Q: What does r²SCAN+rVV10 give for Sr2IrP (space group P2_1/m)?
A: The Ir–P nearest-neighbor distance is 2.32 angstrom and the Sr–P nearest-neighbor distance is 2.97 angstrom.

Q: What does r²SCAN+rVV10 give for C5H2Cl3N (space group P2_1/c)?
A: The C–H nearest-neighbor distance is 1.08 angstrom, the C–N nearest-neighbor distance is 1.32 angstrom, the shortest C–C bond length is 1.39 angstrom and the C–Cl nearest-neighbor distance is 1.72 angstrom.

Task: estimate the DFT (r2SCAN) result for SrGa2 (space group P6/mmm).
Answer: shortest Ga–Ga bond length 2.49 angstrom and Sr–Ga nearest-neighbor distance 3.45 angstrom

Q: What does DFT (r2SCAN) give for SrIrGa2 (space group P63/mmc)?
A: The Ir–Ga nearest-neighbor distance is 2.54 angstrom and the Sr–Ga nearest-neighbor distance is 3.27 angstrom.

Q: What does r²SCAN+rVV10 give for C7H6ClNO4S (space group P-1)?
A: The C–H nearest-neighbor distance is 1.08 angstrom, the O–N nearest-neighbor distance is 1.23 angstrom, the shortest C–C bond length is 1.38 angstrom, the O–S nearest-neighbor distance is 1.45 angstrom and the C–Cl nearest-neighbor distance is 1.71 angstrom.

Q: What does r²SCAN+rVV10 give for CsCaCdI5 (space group C2/c)?
A: The Cd–I nearest-neighbor distance is 2.79 angstrom, the Ca–I nearest-neighbor distance is 3.00 angstrom and the Cs–I nearest-neighbor distance is 3.73 angstrom.

Q: What does r²SCAN+rVV10 give for SrInSnBi (space group Pmmm)?
A: The In–Sn nearest-neighbor distance is 3.43 angstrom and the Sr–Bi nearest-neighbor distance is 3.43 angstrom.

Q: What does DFT (r2SCAN) give for Li2AgTcF8 (space group Cmmm)?
A: The Tc–F nearest-neighbor distance is 1.93 angstrom, the Li–F nearest-neighbor distance is 2.00 angstrom and the Ag–F nearest-neighbor distance is 2.03 angstrom.

Q: What does r²SCAN+rVV10 give for CsRb3Cu2As2 (space group Pm)?
A: The Cu–As nearest-neighbor distance is 2.32 angstrom, the Rb–Cu nearest-neighbor distance is 3.51 angstrom, the Rb–As nearest-neighbor distance is 3.53 angstrom and the Cs–Cu nearest-neighbor distance is 3.58 angstrom.

Q: What does DFT (r2SCAN) give for ScPdAl (space group Pnma)?
A: The Pd–Al nearest-neighbor distance is 2.54 angstrom and the Sc–Pd nearest-neighbor distance is 2.71 angstrom.

Q: What does DFT (r2SCAN) give for Ag2CuGaS4 (space group I-4)?
A: The Cu–S nearest-neighbor distance is 2.26 angstrom, the Ga–S nearest-neighbor distance is 2.28 angstrom and the Ag–S nearest-neighbor distance is 2.49 angstrom.

Q: What does r²SCAN+U give for Rb2LiFeCl6 (space group Fm-3m)?
A: The Fe–Cl nearest-neighbor distance is 2.40 angstrom, the Li–Cl nearest-neighbor distance is 2.58 angstrom and the Rb–Cl nearest-neighbor distance is 3.52 angstrom.

Task: estimate the DFT (r2SCAN) result for ScPt7P2 (space group I4/mmm).
Answer: Pt–P nearest-neighbor distance 2.41 angstrom and Sc–Pt nearest-neighbor distance 2.79 angstrom

Q: What does DFT (r2SCAN) give for Ag2Au2Zn7 (space group Imm2)?
A: The Au–Zn nearest-neighbor distance is 2.56 angstrom, the shortest Zn–Zn bond length is 2.61 angstrom and the Ag–Zn nearest-neighbor distance is 2.67 angstrom.

Task: estimate the r²SCAN+rVV10 result for NaC3H2O3N3·H2O (space group P-1).
Answer: O–H nearest-neighbor distance 0.98 angstrom, N–H nearest-neighbor distance 1.03 angstrom, C–O nearest-neighbor distance 1.24 angstrom, C–N nearest-neighbor distance 1.34 angstrom and Na–O nearest-neighbor distance 2.30 angstrom

Q: What does DFT (r2SCAN) give for Li3InPu3S8 (space group R-3m)?
A: The In–S nearest-neighbor distance is 2.65 angstrom, the Li–S nearest-neighbor distance is 2.74 angstrom and the Pu–S nearest-neighbor distance is 2.76 angstrom.

Task: estimate the r²SCAN+rVV10 result for Cs2Tl12O7 (space group P-3).
Answer: Tl–O nearest-neighbor distance 2.45 angstrom and Cs–O nearest-neighbor distance 3.00 angstrom

Q: What does r²SCAN+rVV10 give for Rb2MnZr2Se6 (space group C2/m)?
A: The Zr–Se nearest-neighbor distance is 2.70 angstrom, the Mn–Se nearest-neighbor distance is 2.72 angstrom and the Rb–Se nearest-neighbor distance is 3.38 angstrom.

Task: estimate the r²SCAN+U result for LiCo2O4 (space group C2/c).
Answer: Co–O nearest-neighbor distance 1.86 angstrom and Li–O nearest-neighbor distance 1.90 angstrom

Task: estimate the r²SCAN+rVV10 result for Rb2NaOBr (space group P4/mmm).
Answer: Na–O nearest-neighbor distance 2.20 angstrom, Rb–O nearest-neighbor distance 2.80 angstrom and Rb–Br nearest-neighbor distance 3.56 angstrom

Task: estimate the DFT (r2SCAN) result for UCu2P2 (space group P-3m1).
Answer: Cu–P nearest-neighbor distance 2.36 angstrom and U–P nearest-neighbor distance 2.80 angstrom

Task: estimate the DFT (r2SCAN) result for Hf2Ta3Ga4 (space group P2_1/c).
Answer: shortest Ga–Ga bond length 2.50 angstrom, Ta–Ga nearest-neighbor distance 2.58 angstrom and Hf–Ga nearest-neighbor distance 2.73 angstrom

Q: What does r²SCAN+U give for Rb2MoCl2F4 (space group C2/m)?
A: The Mo–F nearest-neighbor distance is 1.94 angstrom, the Mo–Cl nearest-neighbor distance is 2.46 angstrom and the Rb–F nearest-neighbor distance is 2.92 angstrom.

Task: estimate the DFT (r2SCAN) result for Mg2Pd8Si (space group Immm).
Answer: Pd–Si nearest-neighbor distance 2.32 angstrom, Mg–Pd nearest-neighbor distance 2.71 angstrom and shortest Pd–Pd bond length 2.73 angstrom